DFT results

BaCaAg2As2 (#164), +2% biaxial strain in the (11-20) plane, other dimensions held; revPBE0+SOC; computed lowest direct band-gap energy E_dir: 0.869 eV; elastic strain energy: 6.988 meV per atom; ⟨σ_∥⟩ (tension positive): 2.182 GPa
WMoS4 (#187), tungsten-site vacancy (VW), in the growth that favours it most; r²SCAN+rVV10 with HSE06 band edges; formation energy ΔE_f with the Fermi level at the center of the bandgap: 3.83 eV
magnesium metastannate (#140); GW (G₀W₀@r²SCAN); computed VBM–CBM gap: 3.95 eV; vs measured: MgSnO3 (phase not stated): optical gap 3.38 eV (film, direct allowed, spray-deposited from 1:1 Mg:Sn solution, annealed at 500 C, Tauc plot)
CaAcAgTe3 (P21/m); r²SCAN+rVV10; computed lowest direct energy gap with spin–orbit effects: 1.14 eV
a-Ge46Se54 (at.%); DFT-r2SCAN (remark: a learned potential made the glass); DC dielectric constant: 17.777
BaSrAg2 (Amm2); DFT-r2SCAN; enthalpy of formation: -0.27 eV per atom
SrFe3(PO4)3 (#74), (1 1 0) face, outermost layer half a plane of Fe, subsurface O; r²SCAN+U; energy of occupied surface states above the valence band maximum: 0.24 eV; mean of the two principal surface stresses (tension positive): 0.5 N/m
CuPt-type InGaAs2, (11-20) face, outermost layer InGaAs2, subsurface InGaAs2, from the bulk band edges; r²SCAN+rVV10; E_vac − E_VBM: 4.95 eV